First-principles data

Calculations on Ca4Cu2Zn3 [C2/m] with r²SCAN (remark: metallic, and in good metals electrons carry most of the heat) yield a K/μ of 2.09, a P-wave velocity V$_P$ of 4.05 km/s, a transverse sound velocity of 2.19 km/s, an average elastic wave velocity v$_m$ of 2.44 km/s, a Debye temp. of 254 K and a κ$_L$,min of 0.57 W m⁻¹ K⁻¹.